ScTiIrCu in No. 216 | r2SCAN meta-GGA (remark: metallic, and in good metals electrons carry most of the heat) | bulk over shear modulus 3.91 | longitudinal sound speed 4.79 km/s | transverse sound speed 2.09 km/s | mean sound speed 2.36 km/s | Debye temperature 281 K | minimum lattice thermal conductivity 0.80 W/(m K)
La4Co5Ru in C2/m | DFT (PBEsol) | formation energy -0.09 eV/atom
spinel nickel orthogermanate | PBEsol+DMFT at 600 K | magnetic ions' share of the states at the poorer edge of the gap by DMFT, taken as 0 if there is no gap or a wide band sets it 0.00 %
PtCuAu<sub>14</sub> in No. 38 | r2SCAN meta-GGA | states at the Fermi level per eV per atom of its element (Pt 5d) 0.46 | states at the Fermi level per eV per atom of its element (Cu 3d) 0.16 | states at the Fermi level per eV per atom of its element (Au 5d) 0.11
Na<sub>3</sub>NpCl<sub>6</sub> in No. 148 | r2SCAN+U | nearest neighbours (Na–Cl) 2.74 Å | nearest neighbours (Np–Cl) 2.76 Å
CsRhS<sub>2</sub> in No. 166 | TASK | mean electron effective mass 0.49 m_e
AgNa<sub>2</sub>BiBr<sub>6</sub> in No. 146 | r2SCAN meta-GGA | formation energy -1.25 eV/atom
W<sub>4</sub>Pt<sub>5</sub>Cu in No. 123 | r2SCAN meta-GGA | mean Bader basin volume (W) 13.5 Å³ | mean Bader basin volume (Pt) 16.9 Å³ | mean Bader basin volume (Cu) 10.7 Å³
1T-HfS2 in P-3m1, +2% uniaxial strain along [1-100] | DSH | theoretical band gap 1.92 eV; vs experimental value: unstrained HfS2 (P-3m1): band gap 1.96 eV
C-type yttrium(III) oxide, calcium–hydrogen defect pair (Ca<sub>Y</sub>–H<sub>i</sub>) | r2SCAN meta-GGA | metastable transition level above valence band (0/-1) 4.50 eV | metastable transition level above valence band (-1/-2) 1.59 eV
Mo<sub>4</sub>IrRhNi<sub>2</sub> in No. 123 | HSEsol | elastic constant C33 477.9 GPa | elastic constant C44 171.8 GPa | Poisson's ratio (Hill average) 0.308 | longitudinal speed of sound in a polycrystal 6.335 km/s | transverse speed of sound in a polycrystal 3.339 km/s | elastic Debye temperature 468.8 K
Ag4IrCu in I422, on the lattice of Mg4IrCu | DFT (PBEsol) | lowest optical phonon at the zone centre (negative if imaginary) 32.38 cm⁻¹
CsLiPaTe<sub>3</sub> in No. 11 | r2SCAN+rVV10 | nearest neighbours (Li–Te) 2.77 Å | nearest neighbours (Pa–Te) 3.00 Å | nearest neighbours (Cs–Te) 3.84 Å
La<sub>3</sub>FeSiS<sub>7</sub> in No. 173, (11-20) face, a half layer of Fe<sub>2</sub>Si<sub>2</sub>S<sub>2</sub> termination above 2 S | r2SCAN meta-GGA | moment within spheres of topmost atoms (Fe) 2.77 μB
Zr<sub>4</sub>AgAu in No. 123 | r2SCAN meta-GGA | nearest neighbours (Zr–Au) 2.99 Å | nearest neighbours (Zr–Ag) 3.02 Å
CsUVBr<sub>6</sub> in No. 149 | r2SCAN+U+rVV10 | net magnetic moment 0.67 μB/atom
CaNiO<sub>2</sub> in No. 123 | WC | density of states within about 0.2 eV of the Fermi level 0.579 states/eV per atom | mean Fermi velocity 2.437 10⁵ m/s | spin polarisation near the Fermi level -50.24 % | largest spin moment on one atom 0.326 μB
Tl<sub>3</sub>In<sub>2</sub>Br<sub>6</sub> in No. 12 | r2SCAN+rVV10 | daylight through a 10 nm film 78 % | width of hyperbolic range 0.60 eV | mean interband ε2 from 800 to 2500 nm 0.00
GdGeSbO<sub>6</sub> in No. 149 | HSE06 hybrid DFT | theoretical band gap 5.43 eV
Hf<sub>2</sub>TiNiRh<sub>2</sub>Al<sub>3</sub> in No. 38 | r2SCAN meta-GGA | colour CIELAB (L*) 79 | colour CIELAB (a*) -1 | colour CIELAB (b*) 2 | colour CIELAB (C*) 2
CaYCu2Ge2 in P-3m1 | PET-OMAD-S (machine-learned potential) | bulk modulus 70 GPa
LiAgThSe3 in Cmcm | HSE06 hybrid DFT | theoretical band gap 2.41 eV
Na4CrO5 in I4 | r2SCAN meta-GGA | net magnetic moment 0.00 μB/atom
AuCu<sub>3</sub>Sn<sub>4</sub> in No. 12, biaxial ε<sub>∥</sub> = -2.4%, (100) plane | r2SCAN meta-GGA | density of states within about 0.2 eV of the Fermi level 0.304 states/eV per atom | energy relative to the unstrained cell 13.17 meV/atom | mean in-plane stress, positive in tension -4.436 GPa
TaMo<sub>3</sub>Au<sub>2</sub> in No. 38 | EAM (force field) (remark: doubtful: it relaxed to a cell whose proportions differ from the given one's by over 8%) | volume 16.8 Å³/atom
Ni<sub>2</sub>AuAl in No. 123 | rSCAN | volume 12.7 Å³/atom
KIn<sub>3</sub>Cl<sub>6</sub> in No. 14 | r2SCAN+rVV10 | mean electron effective mass 4.10 m_e
Hf<sub>2</sub>RhZn in No. 123 | r2SCAN+SOC | formation energy -0.55 eV/atom
Zr<sub>3</sub>RhIr<sub>2</sub> in No. 71 | r2SCAN meta-GGA | elastic constant (C11) 217 GPa | elastic constant (C12) 197 GPa | elastic constant (C13) 139 GPa | elastic constant (C22) 266 GPa | elastic constant (C23) 145 GPa | elastic constant (C33) 279 GPa
aluminum orthotantalate in No. 12 | r2SCAN meta-GGA | nearest neighbours (Ta–O) 1.81 Å | nearest neighbours (Al–O) 1.82 Å
indium sesquiselenide in No. 70 | r2SCAN+rVV10 | density 5.99 g/cm³ | cohesive energy 3.33 eV/atom; vs experimental value: In2Se3 (orthorhombic): density 5.67 g/cm³; In2Se3 (phase not stated): cohesive energy 3.05 eV per atom (heats of formation)
magnesium hydroxide fluoride in No. 62, (011) face | r2SCAN+rVV10 | surface energy 0.88 J/m2